ordered Rb0.5Li0.5F (space group C2/c)
functional: r2SCAN
mean Rb on-site force constant: 41 N/m
mean Li on-site force constant: 103 N/m
mean F on-site force constant: 71 N/m

La3Ni4Zn7 (space group C2/m)
functional: r2SCAN
width of the energy range where the principal components of Re ε differ in sign: 0.00 eV
⟨ε2^inter⟩ (800–2500 nm): 45

RbCu3TeSe (space group P3m1)
functional: DD-PBE0
calculated smallest direct gap: 2.947 eV

ordered ZnSiAs1.5P0.5 (space group C2), at T = 300 K
functional: r2SCAN
third-order force as a percentage of the second-order force for classical thermal displacements: 17
four-phonon percentage of the total scattering rate of heat-carrying phonons: 7
off-diagonal contribution to lattice thermal conductivity in percent: 0.00